Task: estimate the DFT-r2SCAN result for IrPt3Si4 (iridium platinum silicide) (#6).
Answer: elastic constant (C46) -4.7 GPa

Q: What does DFT-r2SCAN give for CuMnVS4 (Imma)?
A: The elastic constant (C44) is 47.2 GPa, the elastic constant (C55) is 45.7 GPa and the elastic constant (C66) is 32.5 GPa.

Task: estimate the r²SCAN+U result for LiMnPO4 (Cmcm).
Answer: elastic constant (C11) 217 GPa, elastic constant (C12) 65.2 GPa, elastic constant (C13) 73.6 GPa, elastic constant (C22) 216 GPa, elastic constant (C23) 73.3 GPa and elastic constant (C33) 171 GPa

Task: estimate the DFT-r2SCAN result for PbTeF6 (#14).
Answer: elastic constant (C11) 50.2 GPa, elastic constant (C12) 15.5 GPa, elastic constant (C13) 16.8 GPa, elastic constant (C22) 41.9 GPa, elastic constant (C23) 14.9 GPa and elastic constant (C33) 44.9 GPa

Q: What does r²SCAN+rVV10 give for CsGdSiS4 (#19)?
A: The elastic constant (C44) is 11.9 GPa, the elastic constant (C55) is 7.4 GPa and the elastic constant (C66) is 16.3 GPa.

Q: What does DFT-r2SCAN give for YSbO4 (#14) (remark: elastically unstable)?
A: The elastic constant (C11) is 237 GPa, the elastic constant (C12) is 98.5 GPa, the elastic constant (C13) is 87.4 GPa, the elastic constant (C22) is 317 GPa, the elastic constant (C23) is 103 GPa and the elastic constant (C33) is 316 GPa.

Q: What does DFT-r2SCAN give for intermetallic TaNb4Zn (#123)?
A: The elastic constant (C11) is 240 GPa, the elastic constant (C12) is 154 GPa, the elastic constant (C13) is 127 GPa, the elastic constant (C33) is 256 GPa, the elastic constant (C44) is 36.3 GPa and the elastic constant (C66) is 65.6 GPa.

Q: What does r²SCAN+rVV10 give for C20H16Br2 (#2)?
A: The elastic constant (C45) is 2.1 GPa, the elastic constant (C46) is -0.2 GPa and the elastic constant (C56) is 1.3 GPa.